DFT results

crystal & symmetry & theory & absorption of a small sphere in water (400 to 700 nm) [μm²/μm³] & absorption of a small sphere in water (700 to 1350 nm) [μm²/μm³] \\
\hline
hexagonal Ti$_{2}$PdCuGa$_{2}$ & P$\bar{6}$m2, hexagonal & DFT-r2SCAN & 16 & 4.3 \\
NiRh5In6 & P2/m & DFT-r2SCAN & 21 & 7.3 \\